| compound | symmetry | method | remark | result |
|---|---|---|---|---|
| CaSr2BN3 | P4/mmm, #123 | r2SCAN with spin–orbit coupling | - | intrinsic electrical conductivity in the a direction divided by the relaxation time at 900 K 0.0039 ×10¹⁸ per Ω m s; intrinsic σ/τ along c at 900 K 0.0048 ×10¹⁸ per Ω m s |
| Bi2Ge3S6 | C2/m, #12 | HSE06 with spin–orbit coupling | - | σ/τ (undoped, 300 K) 0.00049 ×10¹⁸ per Ω m s; σ/τ (undoped, 600 K) 0.059 ×10¹⁸ per Ω m s; σ/τ (undoped, 900 K) 0.37 ×10¹⁸ per Ω m s |
| monoclinic BaBiO3 | C2/m | r2SCAN with spin–orbit coupling | The undoped crystal's own electrons and holes change the coefficient by 10 μV/K or more up to 10¹⁸ per cm³ at 300 K, up to 10²⁰ at 600 K and up to 10²⁰ at 900 K, and the second set's often at heavier doping and lower temperature too. Those values, of which some even have their sign reversed, hang on the gap, and on giving electrons and holes the same relaxation time. r2SCAN usually makes a gap too narrow. HSE06 gives these bands a gap of 0.59 eV | σ/τ (undoped, 300 K) 0.053 ×10¹⁸ per Ω m s; σ/τ (undoped, 600 K) 1.2 ×10¹⁸ per Ω m s; σ/τ (undoped, 900 K) 4.3 ×10¹⁸ per Ω m s |
| SnS | P-1, #2 | HSE06 with spin–orbit coupling | - | undoped electrical conductivity over relaxation time along the best-conducting direction at 600 K 0.00055 ×10¹⁸ per Ω m s; undoped electrical conductivity over relaxation time along the best-conducting direction at 900 K 0.026 ×10¹⁸ per Ω m s; undoped electrical conductivity over relaxation time along the second principal axis at 600 K 0.00032 ×10¹⁸ per Ω m s; undoped electrical conductivity over relaxation time along the second principal axis at 900 K 0.014 ×10¹⁸ per Ω m s; σ3/τ (undoped, 600 K) 0.00015 ×10¹⁸ per Ω m s; σ3/τ (undoped, 900 K) 0.0068 ×10¹⁸ per Ω m s |
| Sc4O4Se3 | Amm2, #38 | HSE06 with spin–orbit coupling | - | intrinsic electrical conductivity in the a direction divided by the relaxation time at 900 K 0.017 ×10¹⁸ per Ω m s |
| Ca6Ge2O | Fm-3m, #225 | r2SCAN with spin–orbit coupling | The undoped crystal's own electrons and holes change the coefficient by 10 μV/K or more up to 10¹⁹ per cm³ at 600 K and up to 10²⁰ at 900 K, and the second set's often at heavier doping and lower temperature too. Those values, of which some even have their sign reversed, hang on the gap, and on giving electrons and holes the same relaxation time. r2SCAN usually makes a gap too narrow. HSE06 gives these bands a gap of 0.79 eV | σ/τ (undoped, 300 K) 0.00022 ×10¹⁸ per Ω m s; σ/τ (undoped, 600 K) 0.11 ×10¹⁸ per Ω m s; σ/τ (undoped, 900 K) 0.93 ×10¹⁸ per Ω m s |
| ordered CdTe0.25Se0.75 | R3m, #160 | r2SCAN with spin–orbit coupling | The undoped crystal's own electrons and holes change the coefficient by 10 μV/K or more up to 10¹⁹ per cm³ at 600 K and up to 10¹⁹ at 900 K, and the second set's often at heavier doping and lower temperature too. Those values, of which some even have their sign reversed, hang on the gap, and on giving electrons and holes the same relaxation time. r2SCAN usually makes a gap too narrow. HSE06 gives these bands a gap of 0.63 eV | σ/τ (undoped, 300 K) 0.0061 ×10¹⁸ per Ω m s; σ/τ (undoped, 600 K) 0.19 ×10¹⁸ per Ω m s; σ/τ (undoped, 900 K) 0.70 ×10¹⁸ per Ω m s |
| BeCu2GeS4 | I-42m, #121 | HSE06 with spin–orbit coupling | - | σ/τ (undoped, 900 K) 0.00074 ×10¹⁸ per Ω m s |
| CuSbF6 | Fm-3m, #225 | r2SCAN with spin–orbit coupling | The undoped crystal's own electrons and holes change the coefficient by 10 μV/K or more up to 10²¹ per cm³ at 300 K, up to 10²¹ at 600 K and up to 10²¹ at 900 K, and the second set's often at heavier doping and lower temperature too. Those values, of which some even have their sign reversed, hang on the overlap, and on giving electrons and holes the same relaxation time. r2SCAN can close a real gap. HSE06 gives these bands a gap of 0.42 eV | σ/τ (undoped, 300 K) 14 ×10¹⁸ per Ω m s; σ/τ (undoped, 600 K) 21 ×10¹⁸ per Ω m s; σ/τ (undoped, 900 K) 29 ×10¹⁸ per Ω m s |
| Sn2AgTeS3 | R-3m, #166 | HSE06 with spin–orbit coupling | - | intrinsic electrical conductivity in the a direction divided by the relaxation time at 300 K 0.00015 ×10¹⁸ per Ω m s; intrinsic electrical conductivity in the a direction divided by the relaxation time at 600 K 0.058 ×10¹⁸ per Ω m s; intrinsic electrical conductivity in the a direction divided by the relaxation time at 900 K 0.56 ×10¹⁸ per Ω m s; intrinsic σ/τ along c at 300 K 0.00032 ×10¹⁸ per Ω m s; intrinsic σ/τ along c at 600 K 0.12 ×10¹⁸ per Ω m s; intrinsic σ/τ along c at 900 K 0.99 ×10¹⁸ per Ω m s |
| AuHoGe | P63mc, #186 | r2SCAN with spin–orbit coupling | The undoped crystal's own electrons and holes change the coefficient by 10 μV/K or more up to 10²⁰ per cm³ at 300 K, up to 10²⁰ at 600 K and up to 10²⁰ at 900 K, and the second set's often at heavier doping and lower temperature too. Those values, of which some even have their sign reversed, hang on the overlap, and on giving electrons and holes the same relaxation time. r2SCAN can close a real gap. In the DFT code and without spin-orbit coupling, HSE06 gives these bands no gap | intrinsic electrical conductivity in the a direction divided by the relaxation time at 300 K 32 ×10¹⁸ per Ω m s; intrinsic electrical conductivity in the a direction divided by the relaxation time at 600 K 38 ×10¹⁸ per Ω m s; intrinsic electrical conductivity in the a direction divided by the relaxation time at 900 K 44 ×10¹⁸ per Ω m s; intrinsic σ/τ along c at 300 K 12 ×10¹⁸ per Ω m s; intrinsic σ/τ along c at 600 K 15 ×10¹⁸ per Ω m s; intrinsic σ/τ along c at 900 K 20 ×10¹⁸ per Ω m s |
| ordered Bi2Se0.5S2.5 | C2/m, #12 | HSE06 with spin–orbit coupling | - | undoped electrical conductivity over relaxation time along the best-conducting direction at 300 K 0.0019 ×10¹⁸ per Ω m s; undoped electrical conductivity over relaxation time along the best-conducting direction at 600 K 0.40 ×10¹⁸ per Ω m s; undoped electrical conductivity over relaxation time along the best-conducting direction at 900 K 2.9 ×10¹⁸ per Ω m s; undoped electrical conductivity over relaxation time along the second principal axis at 300 K 0.00085 ×10¹⁸ per Ω m s; undoped electrical conductivity over relaxation time along the second principal axis at 600 K 0.21 ×10¹⁸ per Ω m s; undoped electrical conductivity over relaxation time along the second principal axis at 900 K 1.7 ×10¹⁸ per Ω m s |
| SiAsS | P-1 | HSE06 with spin–orbit coupling | - | undoped electrical conductivity over relaxation time along the best-conducting direction at 900 K 7.4e-05 ×10¹⁸ per Ω m s; undoped electrical conductivity over relaxation time along the second principal axis at 900 K 4.4e-05 ×10¹⁸ per Ω m s; σ3/τ (undoped, 900 K) 3.5e-05 ×10¹⁸ per Ω m s |
| Sr3PN | Pm-3m, #221 | HSE06 with spin–orbit coupling | - | σ/τ (undoped, 600 K) 2e-05 ×10¹⁸ per Ω m s; σ/τ (undoped, 900 K) 0.0025 ×10¹⁸ per Ω m s |
| Pd3Sr2O8 | R-3m, #166 | r2SCAN with spin–orbit coupling | The undoped crystal's own electrons and holes change the coefficient by 10 μV/K or more up to 10¹⁸ per cm³ at 600 K and up to 10¹⁹ at 900 K, and the second set's often at heavier doping and lower temperature too. Those values, of which some even have their sign reversed, hang on the gap, and on giving electrons and holes the same relaxation time. r2SCAN usually makes a gap too narrow. HSE06 gives these bands a gap of 2.35 eV | intrinsic electrical conductivity in the a direction divided by the relaxation time at 600 K 0.0039 ×10¹⁸ per Ω m s; intrinsic electrical conductivity in the a direction divided by the relaxation time at 900 K 0.082 ×10¹⁸ per Ω m s; intrinsic σ/τ along c at 600 K 0.0069 ×10¹⁸ per Ω m s; intrinsic σ/τ along c at 900 K 0.14 ×10¹⁸ per Ω m s |
| hexagonal antiperovskite Ba3SbN | P63/mmc, #194 | HSE06 with spin–orbit coupling | - | intrinsic electrical conductivity in the a direction divided by the relaxation time at 900 K 0.0016 ×10¹⁸ per Ω m s; intrinsic σ/τ along c at 900 K 0.0011 ×10¹⁸ per Ω m s |